First-principles data

[r2SCAN+rVV10] CuScTe2 (P2/m): elastic modulus c11 = 85.9 GPa, elastic modulus c12 = 32.5 GPa, elastic modulus c13 = 30.4 GPa, elastic modulus c22 = 100 GPa, elastic modulus c23 = 36.3 GPa, elastic modulus c33 = 93.5 GPa
[r2SCAN] Ga6(BO3)5F3 (P6_3/m, No. 176): elastic modulus c11 = 268 GPa, elastic modulus c12 = 103 GPa, elastic modulus c13 = 79.0 GPa, elastic modulus c33 = 309 GPa, elastic modulus c44 = 65.7 GPa
[r2SCAN] intermetallic Ag6Au3In2 (C2/m, No. 12): elastic modulus c11 = 142 GPa, elastic modulus c12 = 101 GPa, elastic modulus c13 = 82.5 GPa, elastic modulus c22 = 126 GPa, elastic modulus c23 = 97.7 GPa, elastic modulus c33 = 141 GPa
[r2SCAN] intermetallic TiFe4Ga3 (Pmmm, No. 47): elastic modulus c44 = 123 GPa, elastic modulus c55 = 73.5 GPa, elastic modulus c66 = 80.0 GPa
[r2SCAN] Na3Pt4Ge4 (sodium platinum germanide) (I-43m, No. 217): elastic modulus c11 = 133 GPa, elastic modulus c12 = 78.7 GPa, elastic modulus c44 = 31.8 GPa
[r2SCAN] Al2O3 (aluminum oxide) (C2/c, No. 15): elastic modulus c46 = 10.0 GPa
[r2SCAN] TlYP2S6 (P2_1, No. 4): elastic modulus c11 = 56.7 GPa, elastic modulus c12 = 17.7 GPa, elastic modulus c13 = 15.1 GPa, elastic modulus c22 = 46.3 GPa, elastic modulus c23 = 17.0 GPa, elastic modulus c33 = 31.7 GPa
[r2SCAN] PdInSb (palladium indium antimonide) (F-43m, No. 216): elastic modulus c11 = 120 GPa, elastic modulus c12 = 77.0 GPa, elastic modulus c44 = 25.1 GPa
[r2SCAN+rVV10] RhBr3 (rhodium bromide) (C2/m, No. 12): elastic modulus c46 = -0.6 GPa
[r2SCAN+U] LaMgCrSnO6 (Pc, No. 7): elastic modulus c44 = 79.9 GPa, elastic modulus c55 = 87.7 GPa, elastic modulus c66 = 92.4 GPa, elastic modulus c15 = -0.3 GPa, elastic modulus c25 = -0.3 GPa, elastic modulus c35 = 1.5 GPa
[r2SCAN] ScTiS (scandium titanium sulfide) (P4/nmm, No. 129): elastic modulus c11 = 169 GPa, elastic modulus c12 = 98.5 GPa, elastic modulus c13 = 48.9 GPa, elastic modulus c33 = 183 GPa, elastic modulus c44 = 67.0 GPa, elastic modulus c66 = 108 GPa
[r2SCAN] intermetallic Zr2MoGa (P4/mmm, No. 123): elastic modulus c11 = 219 GPa, elastic modulus c12 = 104 GPa, elastic modulus c13 = 92.9 GPa, elastic modulus c33 = 185 GPa, elastic modulus c44 = 40.2 GPa, elastic modulus c66 = 53.5 GPa
[r2SCAN] Cu9O2(PO4)4(OH)2 (P-1, No. 2): elastic modulus c44 = 41.7 GPa, elastic modulus c55 = 58.4 GPa, elastic modulus c66 = 50.4 GPa, elastic modulus c14 = -13.5 GPa, elastic modulus c15 = 2.4 GPa, elastic modulus c16 = -8.2 GPa
[r2SCAN] intermetallic La2CuAg3 (Pmm2, No. 25): elastic modulus c11 = 60.6 GPa, elastic modulus c12 = 47.7 GPa, elastic modulus c13 = 46.3 GPa, elastic modulus c22 = 102 GPa, elastic modulus c23 = 79.3 GPa, elastic modulus c33 = 103 GPa
[r2SCAN] TlV3O8 (thallium vanadium oxide) (P2_1/m, No. 11): elastic modulus c44 = 2.5 GPa, elastic modulus c55 = 13.3 GPa, elastic modulus c66 = 40.7 GPa, elastic modulus c15 = 9.7 GPa, elastic modulus c25 = 9.5 GPa, elastic modulus c35 = 6.6 GPa
[r2SCAN] intermetallic Sr2Pt4AgIn3 (P-4m2, No. 115): elastic modulus c11 = 106 GPa, elastic modulus c12 = 70.3 GPa, elastic modulus c13 = 85.8 GPa, elastic modulus c33 = 138 GPa, elastic modulus c44 = 22.9 GPa, elastic modulus c66 = 29.3 GPa
[r2SCAN] intermetallic BaPdZn2 (R3m, No. 160): elastic modulus c11 = 99.2 GPa, elastic modulus c12 = 56.2 GPa, elastic modulus c13 = 23.1 GPa, elastic modulus c33 = 74.4 GPa, elastic modulus c44 = 8.8 GPa, elastic modulus c14 = -1.2 GPa
[r2SCAN+rVV10] C8H34Co4N4O18P6 (P-1, No. 2): elastic modulus c24 = 1.0 GPa, elastic modulus c25 = -0.1 GPa, elastic modulus c26 = 1.8 GPa, elastic modulus c34 = 2.1 GPa, elastic modulus c35 = -2.3 GPa, elastic modulus c36 = 1.7 GPa
[r2SCAN] SrNi2In5 (Immm): elastic modulus c44 = 34.7 GPa, elastic modulus c55 = 36.4 GPa, elastic modulus c66 = 43.7 GPa
[r2SCAN] WMn3B4 (tungsten manganese boride) (Pm, No. 6): elastic modulus c11 = 486 GPa, elastic modulus c12 = 132 GPa, elastic modulus c13 = 146 GPa, elastic modulus c22 = 551 GPa, elastic modulus c23 = 144 GPa, elastic modulus c33 = 427 GPa
[r2SCAN] La4Ga2O9 (lanthanum gallium oxide) (P2_1/c, No. 14): elastic modulus c11 = 190 GPa, elastic modulus c12 = 89.1 GPa, elastic modulus c13 = 79.1 GPa, elastic modulus c22 = 199 GPa, elastic modulus c23 = 85.2 GPa, elastic modulus c33 = 156 GPa
[r2SCAN] intermetallic Ca2MgPt2Ga3 (Cm, No. 8): elastic modulus c11 = 84.6 GPa, elastic modulus c12 = 45.7 GPa, elastic modulus c13 = 31.4 GPa, elastic modulus c22 = 137 GPa, elastic modulus c23 = 74.8 GPa, elastic modulus c33 = 94.7 GPa
[r2SCAN] La2Rh4GaGe3 (lanthanum rhodium gallium germanide) (P-4m2, No. 115): elastic modulus c11 = 185 GPa, elastic modulus c12 = 112 GPa, elastic modulus c13 = 117 GPa, elastic modulus c33 = 183 GPa, elastic modulus c44 = 50.1 GPa, elastic modulus c66 = 33.2 GPa
[r2SCAN] LaScHfIr2 (I-4m2): elastic modulus c11 = 139 GPa, elastic modulus c12 = 124 GPa, elastic modulus c13 = 103 GPa, elastic modulus c33 = 173 GPa, elastic modulus c44 = 1.7 GPa, elastic modulus c66 = 34.0 GPa